Crystal; Symmetry; Theory; Result
Al4Ba2In3Sn; No. 115; DFT (r2SCAN); "5d-projected local density of states at the Fermi level per eV per barium atom 0.19; 5s-projected local density of states at the Fermi level per eV per indium atom 0.033; 5p-projected local density of states at the Fermi level per eV per indium atom 0.18; 3p-projected local density of states at the Fermi level per eV per aluminum atom 0.17; 5s-projected local density of states at the Fermi level per eV per tin atom 0.079; 5p-projected local density of states at the Fermi level per eV per tin atom 0.20"
Ni3Si3Y; No. 139; DFT (r2SCAN); "4d-projected local density of states at the Fermi level per eV per yttrium atom 0.42; 3d-projected local density of states at the Fermi level per eV per nickel atom 0.36; 3p-projected local density of states at the Fermi level per eV per silicon atom 0.24"